Calculated properties

| crystal | symmetry | theory | stiffness coefficient c$_{11}$ [GPa] | stiffness coefficient c$_{12}$ [GPa] | stiffness coefficient c$_{44}$ [GPa] |
|---|---|---|---|---|---|
| Ni$_{2}$Mg$_{3}$Si | Fd$\bar{3}$m, cubic | r2SCAN | 198 | 47.9 | 66.2 |